{"formula": "Ga2PAs", "sg": "Cm", "xc": "hybrid DFT (HSE06)", "avg. distance from As to its 4 NNs [Å]": 2.445}